1. CdGaAsO (P-3): PET-MAD, harmonic, on a structure that the potential relaxed and DFT didn't ratio of the lowest phonon gap's upper edge to its lower (1 if there is no gap) by a learned potential 1.03, zero-point energy by a learned potential 42.7 meV per atom, vibrational entropy at 298 K by a learned potential 127.6 J/(mol K)
2. tetragonal MnPd9Sb2 (P4/mmm, No. 123): r2SCAN energy above hull 17 meV/atom, cohesive energy 4.16 eV/atom, states at Fermi level 0.23 per eV per atom, unenhanced Sommerfeld coefficient 6.5 mJ/(mol K²), density 11.02 g/cm³, formation energy with spin-orbit coupling -0.383 eV/atom
3. orthorhombic RbKS (Pnma, No. 62): r²SCAN+rVV10 isochoric heat capacity (50 K) 35.7 J/(mol K), isochoric heat capacity (100 K) 58.5 J/(mol K), isochoric heat capacity (200 K) 69.9 J/(mol K), isochoric heat capacity (298 K) 72.6 J/(mol K), isochoric heat capacity (600 K) 74.1 J/(mol K), isochoric heat capacity (1000 K) 74.7 J/(mol K)
4. tetragonal Nb2Ni4Al3Ge3 (I4/mmm, No. 139): PBEsol+DMFT electronic heat capacity coefficient γ 6.16 mJ/(mol K²)